Computed values

## RhPtCuAl (space group F-43m, No. 216)
r2SCAN results
ΔE_hull: 0.0 meV atom⁻¹
cohesive energy: 5.35 eV/atom
electronic density of states at the Fermi level N(EF): 0.35 per eV per atom
γ_bare: 3.36 mJ/(mol K²)
mass density: 12.13 g/cm^3
energy of formation including the spin-orbit interaction: -0.686 eV/atom

## HfZrO4 (space group P21)
r2SCAN results
phonon entropy at 50 K: 5.4 J/(mol K)
phonon entropy at 100 K: 23.4 J/(mol K)
phonon entropy at 200 K: 67.2 J/(mol K)
phonon entropy at 298 K: 107.4 J/(mol K)
phonon entropy at 600 K: 196.8 J/(mol K)
phonon entropy at 1000 K: 269.4 J/(mol K)

## amorphous Sn0.45Zn0.4W0.15O1.75
r2SCAN+rVV10 results
remark: a learned potential made the glass
phonon entropy Sph (T = 300 K): 2.56 k_B per atom
zero-point energy (ZPE): 66.8 meV atom⁻¹

## RuIr (space group Pmmn)
r2SCAN results
ΔE_hull: 21 meV atom⁻¹
cohesive energy: 6.74 eV/atom
electronic density of states at the Fermi level N(EF): 0.84 per eV per atom
γ_bare: 3.98 mJ/(mol K²)
mass density: 17.58 g/cm^3
energy of formation including the spin-orbit interaction: -0.035 eV/atom

## Co2NiPd (space group P4/nmm, No. 129)
PBEsol+DMFT results
linear specific heat coefficient γ: 93.72 mJ/(mol K²)

## SrCoN3 (space group C2/m, No. 12)
r2SCAN results
heat capacity at 50 K and constant volume: 24.5 J/(mol K)
heat capacity at 100 K and constant volume: 50.5 J/(mol K)
heat capacity at 200 K and constant volume: 79.0 J/(mol K)
heat capacity at 298 K and constant volume: 94.0 J/(mol K)
heat capacity at 600 K and constant volume: 111.5 J/(mol K)
heat capacity at 1000 K and constant volume: 118.5 J/(mol K)

## Mg4TiZn5 (space group P4/mmm, No. 123)
r2SCAN results
ΔE_hull: 63 meV atom⁻¹
cohesive energy: 1.99 eV/atom
electronic density of states at the Fermi level N(EF): 0.38 per eV per atom
γ_bare: 8.9 mJ/(mol K²)
mass density: 4.66 g/cm^3

## Ba2Pd3CuSb4 (space group P-4m2, No. 115)
r2SCAN results
ΔE_hull: 6 meV atom⁻¹
cohesive energy: 3.83 eV/atom
electronic density of states at the Fermi level N(EF): 0.49 per eV per atom
γ_bare: 11.4 mJ/(mol K²)
mass density: 7.79 g/cm^3
energy of formation including the spin-orbit interaction: -0.786 eV/atom

## Sr9Ni7O21 (space group R-3c)
r2SCAN+U results
phonon entropy at 50 K: 56 J/(mol K)
phonon entropy at 100 K: 211 J/(mol K)
phonon entropy at 200 K: 525 J/(mol K)
phonon entropy at 298 K: 792 J/(mol K)
phonon entropy at 600 K: 1354 J/(mol K)
phonon entropy at 1000 K: 1809 J/(mol K)

## CuIrNiAl (space group Pmmm, No. 47)
PBEsol+DMFT results
linear specific heat coefficient γ: 4.252 mJ/(mol K²)

## Cu2AuSi (space group Pmm2, No. 25)
r2SCAN results
ΔE_hull: 98 meV atom⁻¹
cohesive energy: 3.93 eV/atom
electronic density of states at the Fermi level N(EF): 0.28 per eV per atom
γ_bare: 2.64 mJ/(mol K²)
mass density: 10.75 g/cm^3
energy of formation including the spin-orbit interaction: 0.030 eV/atom

## YZrRh (space group Pnma, No. 62)
r2SCAN results
ΔE_hull: 0.0 meV atom⁻¹
cohesive energy: 5.75 eV/atom
electronic density of states at the Fermi level N(EF): 0.89 per eV per atom
γ_bare: 6.27 mJ/(mol K²)
mass density: 7.00 g/cm^3